{"formula": "K₂CdSnBr₆", "sg": "R3", "xc": "r²SCAN", "cell volume (hexagonal axes, Z = 3) [Å³]": 1036}
{"formula": "RuAsP", "sg": "P2/m", "xc": "SevenNet-l3i5 (machine-learned potential)", "conventional cell volume [Å³]": 95.45, "number of formula units Z": 2}
{"formula": "C₆H₆CdN₁₀O₂S", "sg": "P1̄", "xc": "r2SCAN+rVV10", "volume of the unit cell (Z = 2) [Å³]": 618.8, "volume per atom [Å³]": 11.90}
{"formula": "AgCdSb3", "sg": "I4mm", "xc": "LDA", "volume of the conventional unit cell (10 atoms) [Å³]": 237.1}
{"formula": "SrZn₄Si₃", "sg": "P4/mmm", "xc": "PET-OMat-S (machine-learned potential)", "cell volume (Z = 1) [Å³]": 149.2, "volume per atom [Å³]": 18.65}
{"formula": "Ni₅ZnAl₂", "sg": "Cmmm", "xc": "r²SCAN", "unit cell volume [Å³]": 180.2, "number of atoms in the cell": 16}
{"formula": "LiLuTe2", "sg": "R-3m", "xc": "HSE06", "volume of the conventional unit cell (hexagonal axes, 12 atoms) [Å³]": 333.1}
{"formula": "TlCrS2", "sg": "R3m", "xc": "MACE-MPA-0 (machine-learned potential)", "unit cell volume (hexagonal axes) [Å³]": 273.2, "number of atoms in the cell": 12, "volume per atom [Å³]": 22.77}